Computed values

SrTl (111) [Pm-3m] grown on BaF2 (111) [Fm-3m]
functional: r²SCAN+rVV10
shortest interfacial contact distance: 2.30 Å
interface dipole barrier: 0.846 eV

ScS (100) [Fm-3m] grown on MgO (100) [Fm-3m]
functional: r²SCAN+rVV10
shortest interfacial contact distance: 2.23 Å
interface dipole barrier: 0.90 eV

P63/mmc Co(0001) on Fm-3m GeTe(111)
functional: r²SCAN+rVV10
shortest interfacial contact distance: 2.42 Å
interface dipole barrier: 0.85 eV

P-3m1 HfTe2(0001) on F-43m BeTe(110)
functional: r²SCAN+rVV10
shortest interfacial contact distance: 3.77 Å
interface dipole barrier: 0.119 eV

Sn (110) [I4_1/amd] grown on Ag2ZnSiS4 (010) [Pc]
functional: r²SCAN+rVV10
shortest interfacial contact distance: 2.71 Å
interface dipole barrier: -0.61 eV

Ir (100) [Fm-3m] grown on ZnO (11-20) [P6_3mc]
functional: r²SCAN+rVV10
shortest interfacial contact distance: 2.15 Å
interface dipole barrier: 0.997 eV

FeB (210) [Pnma] grown on LiF (100) [Fm-3m]
functional: r²SCAN+rVV10
shortest interfacial contact distance: 2.71 Å
interface dipole barrier: 0.83 eV

BaO2 (001) [I4/mmm] grown on Cu3NbSe4 (100) [P-43m]
functional: r²SCAN+rVV10
shortest interfacial contact distance: 1.88 Å

Al2O3 (100) [C2/m] grown on C (100) [Fd-3m]
functional: r²SCAN+rVV10
shortest interfacial contact distance: 1.48 Å

I-4 Ni3P(101) on P41212 TeO2(101)
functional: r²SCAN+rVV10
shortest interfacial contact distance: 1.87 Å
interface dipole barrier: -0.18 eV

I41md NbAs(001) on I41md TaAs(001), fit 2
functional: r²SCAN+rVV10
shortest interfacial contact distance: 2.79 Å

GeTe (100) [Fm-3m] grown on AgLaOS (001) [P4/nmm]
functional: r²SCAN+rVV10
shortest interfacial contact distance: 2.70 Å
interface dipole barrier: 0.05 eV

C2/m NbSb2(10-1) on P63/mmc Zr2N2S(0001)
functional: r²SCAN+rVV10
shortest interfacial contact distance: 2.19 Å
interface dipole barrier: 0.42 eV

NiAl (110) [Pm-3m] grown on SrSnO3 (001) [Pnma]
functional: r²SCAN+rVV10
shortest interfacial contact distance: 1.84 Å
interface dipole barrier: 1.16 eV

CuS2 (100) [Pa-3] grown on Sr2Sn (001) [Pnma]
functional: r²SCAN+rVV10
shortest interfacial contact distance: 2.41 Å
interface dipole barrier: 2.63 eV

TiAl3 (101) [I4/mmm] grown on SnO2 (101) [P4_2/mnm]
functional: r²SCAN+rVV10
shortest interfacial contact distance: 1.75 Å
interface dipole barrier: -1.14 eV